Computed values

Formula; Space group; System; Method; Remark; Result
Ge5Se6; C2/m; -; r2SCAN+rVV10; -; volume 22.3 Å³/atom
CaScAgAu; F-43m; -; r2SCAN; -; "mean Bader charge (Ca) 1.36 e; mean Bader charge (Sc) 1.55 e; mean Bader charge (Ag) -1.14 e; mean Bader charge (Au) -1.76 e"
Y2Ir3Al; R-3m; (0001) surface, ending in half a plane of Al over Y; r2SCAN; -; work function 3.00 eV
orthorhombic HfScGa4; #51; superlattice with a 2 + 2 repeat; LDA; doubtful: it includes the strain energy of another functional's geometry; energy of formation -0.50 eV/atom
monoclinic InGaTe3; #14; -; r2SCAN+rVV10; -; "field gradient Vzz (In) 4.92 ×10²¹ V/m²; field gradient's asymmetry (In) 0.99; quadrupole coupling size (In) 91.8 MHz; highest NQR line (In) 14.0 MHz; field gradient Vzz (Ga) 2.64 ×10²¹ V/m²; field gradient's asymmetry (Ga) 0.50"
TbCuIn; P-62m; -; r2SCAN; -; "unscreened plasma energy of free electrons 3.63 eV; least unscreened plasma energy over polarisations 2.44 eV; lowest plasmon 13.29 eV; sunlight absorbed by an opaque piece 43 %; daylight through a 10 nm film 25 %; width of hyperbolic range 0.00 eV"
Ga7AlSb8; F-43m; Ga 2p core level, reference: gallium, in space group 64; r2SCAN; -; "binding energy from the valence band top 1116.80 eV; binding energy shift 0.40 eV; initial state part of the shift -0.01 eV; screening part of the shift 0.41 eV"
orthorhombic Be2PN3; #36; -; PET-OMat-S (machine-learned potential); -; volume 7.9 Å³/atom
rhombohedral Cd3Zn4Se7; #160; -; r2SCAN; -; "density 5.408 g/cm³; mean distance to the nearest neighbour 2.502 Å; lattice constant a 4.133 Å; lattice constant c 71.71 Å; mean distance from the Se site to its 4 nearest neighbours 2.544 Å"
rhombohedral ordered ZnSe0.25Te0.75; #166; lattice parameters set to Sn4SeTe3 values; r2SCAN; -; lowest optical phonon at the zone centre (negative if imaginary) -85.50 cm⁻¹
BaSm2S4; Pnma; (001) surface, ending in S over S and Ba, from the bulk band edges; HSE06; 4f levels left out; surface ionization energy 6.37 eV
monoclinic NiPd2Cu2; #12; -; r2SCAN; -; net moment 0.20 μB/atom
In2Ta2NbS6; R32; -; r2SCAN; -; "interband ε2 (3 eV) 9.2; interband ε2 (5 eV) 11"
CaAg2PbCl8; P2/m; -; r2SCAN+rVV10; -; states at Fermi level with spin-orbit coupling 0.35 per eV per atom
YWB4; Pbam; -; r2SCAN; -; "vibrational free energy (50 K) 88 meV/atom; vibrational free energy (100 K) 87 meV/atom; vibrational free energy (200 K) 81 meV/atom; vibrational free energy (298 K) 70 meV/atom; vibrational free energy (600 K) 3 meV/atom; vibrational free energy (1000 K) -137 meV/atom"
trigonal BaHfV2O8; #164; biaxially strained by -1% in the (10-10) plane; PET-MAD-S 1.6 (machine-learned potential); -; volume 16.4 Å³/atom
tetragonal Mg2Pt5CuB2; #127; -; r2SCAN; -; "interband ε2 (3 eV) 13; interband ε2 (5 eV) 6.1"
CuAu-ordered GaAlN2; P-4m2; temperature: 300, grain: 20, mass of: Ga, mass: 27.0; Boltzmann equation in r2SCAN, with Ga's mass set to 27; -; "share of the lattice thermal conductivity that is tunnelling between modes at 300 K by the Boltzmann equation in r2SCAN, with one element's mass changed 0.03 %; share of the heat-carrying phonons' scattering that is by four-phonon collisions at 300 K by the Boltzmann equation in r2SCAN, with one element's mass changed 2.1 %; free path beyond which half of the heat is carried at 300 K by the Boltzmann equation in r2SCAN, with one element's mass changed 182.7 nm; lattice thermal conductivity along a at 300 K by the Boltzmann equation in r2SCAN, with one element's mass changed 239.83 W/(m K); lattice thermal conductivity along b at 300 K by the Boltzmann equation in r2SCAN, with one element's mass changed 239.83 W/(m K); lattice thermal conductivity along c at 300 K by the Boltzmann equation in r2SCAN, with one element's mass changed 230.12 W/(m K)"
Sr3In2SnGe; Imm2; -; PET-OMat-S (machine-learned potential); -; energy of formation -0.52 eV/atom
Cu2PdSiS4; I-42m; -; r2SCAN; -; "unscreened plasma energy of free electrons 1.87 eV; least unscreened plasma energy over polarisations 1.50 eV; lowest plasmon 1.89 eV; width of clear window above plasmon 0.00 eV; sunlight absorbed by an opaque piece 65 %; daylight through a 10 nm film 87 %"
trigonal BaSb2O6 (barium antimonate); #162; free holes; r2SCAN + SOC; -; "Seebeck coefficient at 900 K (doping 1e+18 per cm³) 896 μV/K; Seebeck coefficient at 900 K (doping 1e+19 per cm³) 697 μV/K; Seebeck coefficient at 900 K (doping 1e+20 per cm³) 499 μV/K; Seebeck coefficient at 900 K (doping 1e+21 per cm³) 301 μV/K"
cubic Li2AuCl; #225; -; PBEsol; -; volume 17.4 Å³/atom
Rb3Nd2DySe6; C2/m; -; HSE06; 4f levels left out; theoretical least direct gap 3.10 eV
tetragonal NaMg4(AsO4)3; #122; (116) face; r2SCAN+rVV10; -; surface energy 1.34 J/m2
hexagonal LiBaBi; #194; temp. 600 K; r2SCAN+rVV10; -; "lattice thermal conductivity within one 100 nm grain (a) 1.1 W/(m K); lattice thermal conductivity within one 100 nm grain (b) 1.1 W/(m K); lattice thermal conductivity within one 100 nm grain (c) 0.94 W/(m K)"
trigonal HfSe2(0001) deposited on orthorhombic SrCO3(100); -; -; r2SCAN+rVV10; -; "work of separation 0.25 J/m²; shortest distance across 2.96 Å; interface dipole -0.14 eV"
orthorhombic Sr2VS4; #62; -; r2SCAN; -; "electrons per atom (filled shells, V 3d) 3.7; band centre from the Fermi level (filled shells, V 3d) -3.29 eV; electrons per atom (filled shells, S 3p) 5.0; band centre from the Fermi level (filled shells, S 3p) -3.42 eV"
tetragonal Ca5Cu3; #140; -; r2SCAN; -; resistivity times mean free path along worst axis 25.0 ×10⁻¹⁶ Ω m²
amorphous germanium-arsenic-tellurium (9 at.% Ge, 47 at.% As and 44 at.% Te); -; -; r2SCAN+rVV10; "a learned potential made the glass; this method failed its lab check; its conductivities tend to be low"; "Allen-Feldman thermal conductivity at 300 K 0.135 W/(m K); thermal diffusivity at 300 K 0.105 mm²/s"
hexagonal BaHfSi3O9; #188; conduction-band electrons; HSE06 + SOC; -; "Seebeck coefficient at 300 K (doping 1e+18 per cm³) -432 μV/K; Seebeck coefficient at 300 K (doping 1e+19 per cm³) -238 μV/K; Seebeck coefficient at 300 K (doping 1e+20 per cm³) -81 μV/K; Seebeck coefficient at 300 K (doping 1e+21 per cm³) -63 μV/K"
orthorhombic La2CuGaSe5; #36; missing lanthanum atom, Wyckoff position 4a at (0, 0.13, 0.38), chemical potentials most favourable to the defect; r2SCAN+rVV10 with HSE06 band edges; -; formation energy with Fermi level in mid gap 1.90 eV
monoclinic AgCuF4; #14; -; PBEsol+U; -; "strongest infrared line 507 cm-1; strongest infrared line's intensity 258 km/mol; total infrared intensity 1343 km/mol; highest polar longitudinal frequency 556 cm-1"